Computed values

Formula; Symmetry; Functional; Result
Ba2SrCl6; Immm; PBEsol; "cell volume V 542.2 Å³; number of atoms in the cell 18"
Cu₄HgS₃Se₂; Cm, monoclinic; LDA; "cell volume V (20 atoms) 377.1 Å³; volume per atom 18.85 Å³"
HoCu2In; Fm-3m; r²SCAN; "cell volume V 281.9 Å³; number of atoms in the cell 16"
L12 AuPd₃; -; r²SCAN; "cell volume V (Z = 1) 62.28 Å³; volume per atom 15.57 Å³"
I₆K₂Tc; P2₁/c, monoclinic; r²SCAN; "cell volume V (Z = 2) 728.6 Å³; volume per atom 40.48 Å³"
Rb3FeH6; Fm-3m; r²SCAN; cell volume V (40 atoms) 632.3 Å³
CN₂NbW₂; Pm, monoclinic; PBE; "cell volume V 67.80 Å³; number of atoms in the cell 6"
Sc2InN3; Immm; MACE-MPA-0 (machine-learned potential); "cell volume V 142.7 Å³; number of formula units Z 2; volume per atom 11.89 Å³"
CoZn; P6₃/mmc, hexagonal; PBE; "cell volume V 49.04 Å³; number of atoms in the cell 4; volume per atom 12.26 Å³"
CuAu6In; Amm2; r²SCAN; cell volume V (16 atoms) 277.1 Å³
Ca2Pd6Ga; C2/m; HISS; cell volume V (18 atoms) 328.4 Å³
PdSe2; Pa-3; PBEsol; cell volume V (12 atoms) 232.9 Å³
HfZr3Se6Te2; P3m1; rev-vdW-DF2; "cell volume V 315.5 Å³; number of formula units Z 1"
Ge₄MnNi₃Y₂; C222, orthorhombic; PBEsol; "cell volume V 312.7 Å³; number of atoms in the cell 20"
TiRuO3; R3c; PBE; cell volume V (hexagonal axes, 30 atoms) 311.0 Å³
BaSrHg; I4mm; r²SCAN; "cell volume V 252.2 Å³; number of formula units Z 2; volume per atom 42.04 Å³"